{"formula": "RbLiSO4", "sg": "P21/c, no. 14", "xc": "r2SCAN", "phonon free energy F_ph(50 K) [meV per atom]": 83, "phonon free energy F_ph(100 K) [meV per atom]": 80, "phonon free energy F_ph(200 K) [meV per atom]": 67, "phonon free energy F_ph(298 K) [meV per atom]": 47, "phonon free energy F_ph(600 K) [meV per atom]": -46, "phonon free energy F_ph(1000 K) [meV per atom]": -222}
{"formula": "IrAsSe", "sg": "Pca21, no. 29", "xc": "r2SCAN", "phonon free energy F_ph(50 K) [meV per atom]": 37, "phonon free energy F_ph(100 K) [meV per atom]": 35, "phonon free energy F_ph(200 K) [meV per atom]": 21, "phonon free energy F_ph(298 K) [meV per atom]": -4, "phonon free energy F_ph(600 K) [meV per atom]": -121, "phonon free energy F_ph(1000 K) [meV per atom]": -336}
{"formula": "NaCl-type TlBr", "xc": "r2SCAN+rVV10", "phonon free energy F_ph(50 K) [meV per atom]": 6, "phonon free energy F_ph(100 K) [meV per atom]": -9, "phonon free energy F_ph(200 K) [meV per atom]": -55, "phonon free energy F_ph(298 K) [meV per atom]": -113, "phonon free energy F_ph(600 K) [meV per atom]": -335, "phonon free energy F_ph(1000 K) [meV per atom]": -691}
{"formula": "BaAl4O7", "sg": "Pnma, no. 62", "xc": "r2SCAN", "phonon free energy F_ph(50 K) [meV per atom]": 84, "phonon free energy F_ph(100 K) [meV per atom]": 82, "phonon free energy F_ph(200 K) [meV per atom]": 73, "phonon free energy F_ph(298 K) [meV per atom]": 58, "phonon free energy F_ph(600 K) [meV per atom]": -21, "phonon free energy F_ph(1000 K) [meV per atom]": -178}
{"formula": "BaZn(SO4)2", "sg": "P-3, no. 147", "xc": "r2SCAN", "phonon free energy F_ph(50 K) [meV per atom]": 88, "phonon free energy F_ph(100 K) [meV per atom]": 86, "phonon free energy F_ph(200 K) [meV per atom]": 75, "phonon free energy F_ph(298 K) [meV per atom]": 58, "phonon free energy F_ph(600 K) [meV per atom]": -27, "phonon free energy F_ph(1000 K) [meV per atom]": -191}
{"formula": "InAsS4", "sg": "I-4", "xc": "r2SCAN+rVV10", "phonon free energy F_ph(50 K) [meV per atom]": 39, "phonon free energy F_ph(100 K) [meV per atom]": 35, "phonon free energy F_ph(200 K) [meV per atom]": 17, "phonon free energy F_ph(298 K) [meV per atom]": -11, "phonon free energy F_ph(600 K) [meV per atom]": -138, "phonon free energy F_ph(1000 K) [meV per atom]": -365}
{"formula": "Na2MgSiO4", "sg": "Pc", "xc": "r2SCAN", "phonon free energy F_ph(50 K) [meV per atom]": 76, "phonon free energy F_ph(100 K) [meV per atom]": 75, "phonon free energy F_ph(200 K) [meV per atom]": 66, "phonon free energy F_ph(298 K) [meV per atom]": 51, "phonon free energy F_ph(600 K) [meV per atom]": -29, "phonon free energy F_ph(1000 K) [meV per atom]": -190}
{"formula": "MgScRhO4", "sg": "Imma", "xc": "r2SCAN", "phonon free energy F_ph(50 K) [meV per atom]": 72, "phonon free energy F_ph(100 K) [meV per atom]": 71, "phonon free energy F_ph(200 K) [meV per atom]": 65, "phonon free energy F_ph(298 K) [meV per atom]": 52, "phonon free energy F_ph(600 K) [meV per atom]": -22, "phonon free energy F_ph(1000 K) [meV per atom]": -176}
{"formula": "bixbyite La2O3", "xc": "r2SCAN", "phonon free energy F_ph(50 K) [meV per atom]": 47, "phonon free energy F_ph(100 K) [meV per atom]": 45, "phonon free energy F_ph(200 K) [meV per atom]": 32, "phonon free energy F_ph(298 K) [meV per atom]": 10, "phonon free energy F_ph(600 K) [meV per atom]": -97, "phonon free energy F_ph(1000 K) [meV per atom]": -297}
{"formula": "BaLaAgTe2Se", "sg": "Cmcm, no. 63", "xc": "r2SCAN+rVV10", "phonon free energy F_ph(50 K) [meV per atom]": 17, "phonon free energy F_ph(100 K) [meV per atom]": 9, "phonon free energy F_ph(200 K) [meV per atom]": -22, "phonon free energy F_ph(298 K) [meV per atom]": -64, "phonon free energy F_ph(600 K) [meV per atom]": -238, "phonon free energy F_ph(1000 K) [meV per atom]": -529}
{"formula": "MgS2O6F2", "sg": "P-3, no. 147", "xc": "r2SCAN+rVV10", "phonon free energy F_ph(50 K) [meV per atom]": 95, "phonon free energy F_ph(100 K) [meV per atom]": 93, "phonon free energy F_ph(200 K) [meV per atom]": 84, "phonon free energy F_ph(298 K) [meV per atom]": 69, "phonon free energy F_ph(600 K) [meV per atom]": -9, "phonon free energy F_ph(1000 K) [meV per atom]": -164}
{"formula": "InSiS3", "sg": "P-31m, no. 162", "xc": "r2SCAN+rVV10", "phonon free energy F_ph(50 K) [meV per atom]": 46, "phonon free energy F_ph(100 K) [meV per atom]": 44, "phonon free energy F_ph(200 K) [meV per atom]": 29, "phonon free energy F_ph(298 K) [meV per atom]": 6, "phonon free energy F_ph(600 K) [meV per atom]": -106, "phonon free energy F_ph(1000 K) [meV per atom]": -312}
{"formula": "Sr3LaMnCrO8", "sg": "Amm2, no. 38", "xc": "r2SCAN+U", "phonon free energy F_ph(50 K) [meV per atom]": 58, "phonon free energy F_ph(100 K) [meV per atom]": 57, "phonon free energy F_ph(200 K) [meV per atom]": 47, "phonon free energy F_ph(298 K) [meV per atom]": 29, "phonon free energy F_ph(600 K) [meV per atom]": -65, "phonon free energy F_ph(1000 K) [meV per atom]": -245}
{"formula": "BaGaSnH", "sg": "P3m1", "xc": "r2SCAN", "phonon free energy F_ph(50 K) [meV per atom]": 58, "phonon free energy F_ph(100 K) [meV per atom]": 53, "phonon free energy F_ph(200 K) [meV per atom]": 32, "phonon free energy F_ph(298 K) [meV per atom]": 3, "phonon free energy F_ph(600 K) [meV per atom]": -126, "phonon free energy F_ph(1000 K) [meV per atom]": -351}
{"formula": "Ga3SiCN3", "sg": "Pm, no. 6", "xc": "r2SCAN", "phonon free energy F_ph(50 K) [meV per atom]": 87, "phonon free energy F_ph(100 K) [meV per atom]": 86, "phonon free energy F_ph(200 K) [meV per atom]": 81, "phonon free energy F_ph(298 K) [meV per atom]": 69, "phonon free energy F_ph(600 K) [meV per atom]": 3, "phonon free energy F_ph(1000 K) [meV per atom]": -138}
{"formula": "Cu2AlBS4", "sg": "I-4, no. 82", "xc": "r2SCAN", "phonon free energy F_ph(50 K) [meV per atom]": 55, "phonon free energy F_ph(100 K) [meV per atom]": 53, "phonon free energy F_ph(200 K) [meV per atom]": 41, "phonon free energy F_ph(298 K) [meV per atom]": 21, "phonon free energy F_ph(600 K) [meV per atom]": -80, "phonon free energy F_ph(1000 K) [meV per atom]": -269}
{"formula": "MnGeSe4", "sg": "P2/m, no. 10", "xc": "r2SCAN+rVV10", "phonon free energy F_ph(50 K) [meV per atom]": 29, "phonon free energy F_ph(100 K) [meV per atom]": 25, "phonon free energy F_ph(200 K) [meV per atom]": 5, "phonon free energy F_ph(298 K) [meV per atom]": -27, "phonon free energy F_ph(600 K) [meV per atom]": -165, "phonon free energy F_ph(1000 K) [meV per atom]": -408}
{"formula": "Rb3FeO3", "sg": "C2/m, no. 12", "xc": "r2SCAN+U", "phonon free energy F_ph(50 K) [meV per atom]": 39, "phonon free energy F_ph(100 K) [meV per atom]": 34, "phonon free energy F_ph(200 K) [meV per atom]": 14, "phonon free energy F_ph(298 K) [meV per atom]": -16, "phonon free energy F_ph(600 K) [meV per atom]": -150, "phonon free energy F_ph(1000 K) [meV per atom]": -384}
{"formula": "La2Se3", "sg": "Pnma, no. 62", "xc": "r2SCAN+rVV10", "phonon free energy F_ph(50 K) [meV per atom]": 22, "phonon free energy F_ph(100 K) [meV per atom]": 17, "phonon free energy F_ph(200 K) [meV per atom]": -8, "phonon free energy F_ph(298 K) [meV per atom]": -44, "phonon free energy F_ph(600 K) [meV per atom]": -199, "phonon free energy F_ph(1000 K) [meV per atom]": -465}
{"formula": "Zn3Al2S6", "sg": "R3, no. 146", "xc": "r2SCAN", "phonon free energy F_ph(50 K) [meV per atom]": 45, "phonon free energy F_ph(100 K) [meV per atom]": 43, "phonon free energy F_ph(200 K) [meV per atom]": 29, "phonon free energy F_ph(298 K) [meV per atom]": 5, "phonon free energy F_ph(600 K) [meV per atom]": -106, "phonon free energy F_ph(1000 K) [meV per atom]": -312}
{"formula": "CuCdCl4·4H2O", "sg": "P-1", "xc": "r2SCAN+rVV10", "phonon free energy F_ph(50 K) [meV per atom]": 164, "phonon free energy F_ph(100 K) [meV per atom]": 162, "phonon free energy F_ph(200 K) [meV per atom]": 151, "phonon free energy F_ph(298 K) [meV per atom]": 133, "phonon free energy F_ph(600 K) [meV per atom]": 50, "phonon free energy F_ph(1000 K) [meV per atom]": -104}
{"formula": "ZnVSiO5", "sg": "P-1", "xc": "r2SCAN+U", "phonon free energy F_ph(50 K) [meV per atom]": 82, "phonon free energy F_ph(100 K) [meV per atom]": 80, "phonon free energy F_ph(200 K) [meV per atom]": 73, "phonon free energy F_ph(298 K) [meV per atom]": 59, "phonon free energy F_ph(600 K) [meV per atom]": -16, "phonon free energy F_ph(1000 K) [meV per atom]": -168}
{"formula": "Cu2MgSe2", "sg": "R-3m", "xc": "r2SCAN", "phonon free energy F_ph(50 K) [meV per atom]": 25, "phonon free energy F_ph(100 K) [meV per atom]": 20, "phonon free energy F_ph(200 K) [meV per atom]": -3, "phonon free energy F_ph(298 K) [meV per atom]": -38, "phonon free energy F_ph(600 K) [meV per atom]": -187, "phonon free energy F_ph(1000 K) [meV per atom]": -444}
{"formula": "pyrochlore Mn2Sc2O7", "xc": "r2SCAN+U", "phonon free energy F_ph(50 K) [meV per atom]": 74, "phonon free energy F_ph(100 K) [meV per atom]": 74, "phonon free energy F_ph(200 K) [meV per atom]": 67, "phonon free energy F_ph(298 K) [meV per atom]": 54, "phonon free energy F_ph(600 K) [meV per atom]": -21, "phonon free energy F_ph(1000 K) [meV per atom]": -176}
{"formula": "Zn3Mo2O9", "sg": "P21/m, no. 11", "xc": "r2SCAN", "phonon free energy F_ph(50 K) [meV per atom]": 66, "phonon free energy F_ph(100 K) [meV per atom]": 63, "phonon free energy F_ph(200 K) [meV per atom]": 51, "phonon free energy F_ph(298 K) [meV per atom]": 31, "phonon free energy F_ph(600 K) [meV per atom]": -68, "phonon free energy F_ph(1000 K) [meV per atom]": -253}
{"formula": "NaFe(SeO4)2", "sg": "C2/m", "xc": "r2SCAN+U", "phonon free energy F_ph(50 K) [meV per atom]": 72, "phonon free energy F_ph(100 K) [meV per atom]": 70, "phonon free energy F_ph(200 K) [meV per atom]": 59, "phonon free energy F_ph(298 K) [meV per atom]": 41, "phonon free energy F_ph(600 K) [meV per atom]": -48, "phonon free energy F_ph(1000 K) [meV per atom]": -221}
{"formula": "Cu8O7", "sg": "I-4m2, no. 119", "xc": "r2SCAN", "phonon free energy F_ph(50 K) [meV per atom]": 58, "phonon free energy F_ph(100 K) [meV per atom]": 55, "phonon free energy F_ph(200 K) [meV per atom]": 44, "phonon free energy F_ph(298 K) [meV per atom]": 24, "phonon free energy F_ph(600 K) [meV per atom]": -74, "phonon free energy F_ph(1000 K) [meV per atom]": -261}
{"formula": "Na2CuP", "sg": "Cmcm, no. 63", "xc": "r2SCAN", "phonon free energy F_ph(50 K) [meV per atom]": 32, "phonon free energy F_ph(100 K) [meV per atom]": 28, "phonon free energy F_ph(200 K) [meV per atom]": 10, "phonon free energy F_ph(298 K) [meV per atom]": -20, "phonon free energy F_ph(600 K) [meV per atom]": -152, "phonon free energy F_ph(1000 K) [meV per atom]": -387}
{"formula": "double perovskite Sr2GdRuO6", "xc": "r2SCAN", "phonon free energy F_ph(50 K) [meV per atom]": 55, "phonon free energy F_ph(100 K) [meV per atom]": 53, "phonon free energy F_ph(200 K) [meV per atom]": 41, "phonon free energy F_ph(298 K) [meV per atom]": 20, "phonon free energy F_ph(600 K) [meV per atom]": -81, "phonon free energy F_ph(1000 K) [meV per atom]": -271}
{"formula": "ordered Sr0.5Ca0.5Ga2O4", "sg": "Imm2, no. 44", "xc": "r2SCAN", "phonon free energy F_ph(50 K) [meV per atom]": 65, "phonon free energy F_ph(100 K) [meV per atom]": 63, "phonon free energy F_ph(200 K) [meV per atom]": 52, "phonon free energy F_ph(298 K) [meV per atom]": 33, "phonon free energy F_ph(600 K) [meV per atom]": -60, "phonon free energy F_ph(1000 K) [meV per atom]": -239}
{"formula": "LaY3O6", "sg": "Ia-3, no. 206", "xc": "r2SCAN", "phonon free energy F_ph(50 K) [meV per atom]": 56, "phonon free energy F_ph(100 K) [meV per atom]": 54, "phonon free energy F_ph(200 K) [meV per atom]": 44, "phonon free energy F_ph(298 K) [meV per atom]": 26, "phonon free energy F_ph(600 K) [meV per atom]": -68, "phonon free energy F_ph(1000 K) [meV per atom]": -250}
{"formula": "NiGeSbO6", "sg": "P-31c, no. 163", "xc": "r2SCAN+U", "phonon free energy F_ph(50 K) [meV per atom]": 71, "phonon free energy F_ph(100 K) [meV per atom]": 70, "phonon free energy F_ph(200 K) [meV per atom]": 63, "phonon free energy F_ph(298 K) [meV per atom]": 49, "phonon free energy F_ph(600 K) [meV per atom]": -30, "phonon free energy F_ph(1000 K) [meV per atom]": -189}